Calculated properties

[PBE] Hf1 Nb3 O8 (No. 71): cell volume V (24 atoms) = 292.6 Å³, volume per atom = 12.19 Å³
[PBE] Mg1 O2 Zn1 (No. 65): unit cell volume = 204.8 Å³, number of formula units Z = 4
[r²SCAN] Al3 Ni4 Pt1 (No. 123): unit-cell volume (8 atoms) = 95.93 Å³
[r²SCAN] V6NiSi (Pm-3): unit cell volume (Z = 1) = 101.8 Å³
[r²SCAN] La1 Ni2 Si2 (No. 139): cell volume V (Z = 2) = 162.6 Å³
[r2SCAN+U] Al1 Fe1 Mg1 O4 (No. 91): unit cell volume = 278.9 Å³, number of formula units Z = 4
[LAK] As1 Cd1 Rb1 (No. 129): unit cell volume = 184.0 Å³, number of atoms in the cell = 6
[MACE-MPA-0 (machine-learned potential)] Ge2 Si4 W3 (No. 12): cell volume V = 253.4 Å³, number of formula units Z = 2